1. La2CrH6 in Fm-3m, #225: DFT-r2SCAN crystal density 5.48 g cm⁻³, ΔE vs. competing phases 105 meV per atom, cohesive energy 3.32 eV per atom